Simulation summary

A boron-on-phosphorus antisite in c-boron monophosphide (growth conditions most conducive to defect formation) was studied in r2SCAN with HSE06 band edges (remark: further charges may be stable), where its defect formation energy at the valence band maximum (q = -1) equals 3.64 eV and its defect formation energy at the valence band maximum (q = -2) equals 4.88 eV.

S on P's site in orthorhombic SiP (space group Cmc21) (site 4a at 0 0.0 0.64, in the growth that favours it most) was studied in r2SCAN+rVV10 with HSE06 band edges, where its defect formation energy at the valence band maximum (q = +1) equals 0.04 eV, its defect formation energy at the valence band maximum (q = 0) equals 1.71 eV and its defect formation energy at the valence band maximum (q = -1) equals 3.08 eV.

Within r2SCAN with HSE06 band edges, a magnesium-on-barium antisite in Ba₂MgB₆O₁₂ (space group R3̄, no. 148) (growth conditions most conducive to defect formation) is found to have a defect formation energy at the valence band maximum (q = 0) of 2.11 eV, a defect formation energy at the valence band maximum (q = -1) of 8.50 eV and a defect formation energy at the valence band maximum (q = -2) of 15.35 eV.

Within r2SCAN+rVV10 with HSE06 band edges, a vacant nitrogen site in C₂₀H₄₄Li₂N₄ (space group P1̄, no. 2) (2i site at (0.11, 0.59, 0.21), in equilibrium with the host's decomposition products) (remark: further charges may be stable) is found to have a defect formation energy at the valence band maximum (q = +1) of -0.32 eV, a defect formation energy at the valence band maximum (q = 0) of 2.35 eV and a defect formation energy at the valence band maximum (q = -1) of 4.99 eV.